First-principles data

Cu1 Fe2 O4 [#82] by r²SCAN => conventional cell volume 182.0 Å³, number of formula units Z 2
Au4 Cu5 [#139] by r²SCAN => conventional cell volume (18 atoms) 256.7 Å³
Ge1 Pb2 Si8 Sn1 [#8] by GGA-PBEsol => conventional cell volume 576.9 Å³, number of formula units Z 2
H1 N1 Zn1 [#198] by r²SCAN => conventional cell volume 139.4 Å³, number of formula units Z 4, volume per atom 11.62 Å³
orthorhombic tridymite (SiO$_{2}$) [#20] by non-SCC DFTB (tight binding) => conventional cell volume (24 atoms) 333.7 Å³, volume per atom 13.91 Å³
Cd1 Ni2 Sc1 [#225] by DFT-LDA => conventional cell volume 224.6 Å³, number of atoms in the cell 16
ZrPtSi2 [Pmma] by DFT-LDA => conventional cell volume (Z = 2) 127.0 Å³
Hf1 N3 Nb1 Ti1 [#44] by vdW-DF-C09 => conventional cell volume (Z = 2) 126.7 Å³
Hf1 O4 W1 [#65] by r2SCAN+U => conventional cell volume 146.3 Å³, number of formula units Z 2, volume per atom 12.19 Å³
Ge1 O8 Si1 Sn2 [#2] by GGA-PBEsol => conventional cell volume 123.3 Å³, number of formula units Z 1
B1 C1 Nb4 S2 [#164] by SevenNet-0 (machine-learned potential) => conventional cell volume 112.7 Å³, number of formula units Z 1
B2 C1 Rh2 U1 [#139] by r²SCAN => conventional cell volume 147.8 Å³, number of atoms in the cell 12
Ca3STe2 [I4/mmm] by GGA-PBEsol => conventional cell volume (Z = 2) 340.9 Å³
Be1 Se3 Zn2 [#71] by MACE-MPA-0 (machine-learned potential) => conventional cell volume (Z = 2) 212.0 Å³, volume per atom 17.67 Å³
Br4 Pb1 Rb2 [#61] by r2SCAN+rVV10 => conventional cell volume 1091 Å³, number of formula units Z 4, volume per atom 38.97 Å³
Fe1 Mn1 Ni2 [#47] by MACE-MPA-0 (machine-learned potential) (remark: doubtful: it relaxed to a cell whose proportions differ from the given one's by over 8%) => conventional cell volume (4 atoms) 46.29 Å³
Y2Cu2Se [P-6m2] by r²SCAN => conventional cell volume (5 atoms) 107.1 Å³, volume per atom 21.43 Å³
BeGeSb2 [I-42d] by r2SCAN+rVV10 => conventional cell volume (Z = 4) 402.4 Å³
Cl4 Fe3 Ga3 N4 [#44] by MACE-MPA-0 (machine-learned potential) => conventional cell volume 424.5 Å³, number of atoms in the cell 28
Ca1 Cr1 O6 Si2 [#15] by r2SCAN+U => conventional cell volume (40 atoms) 461.6 Å³, volume per atom 11.54 Å³
wulfenite (PbMoO$_{4}$) by DFT-LDA => conventional cell volume 335.1 Å³, number of formula units Z 4
NaPaO3 [R-3] by GGA-PBEsol => conventional cell volume (hexagonal axes, 30 atoms) 470.4 Å³
C5 O10 Rb4 [#10] by r²SCAN => conventional cell volume 319.0 Å³, number of atoms in the cell 19
Ra3Ta4O12 [Im-3m] by r²SCAN => conventional cell volume 543.4 Å³, number of atoms in the cell 38